Compound  Symmetry  Functional  Vzz(Co) [×10²¹ V/m²]  Asymmetry parameter η of the Co EFG tensor  Modulus of the cobalt nuclear quadrupole coupling e²Qq/h [MHz]  max. NQR freq. (Co) [MHz]  Vzz(Te) [×10²¹ V/m²]  Asymmetry parameter η of the Te EFG tensor
Co1 La6 Te2  P-62m  r²SCAN+rVV10  5.47  0.17  55.6  11.9  -7.63  0.08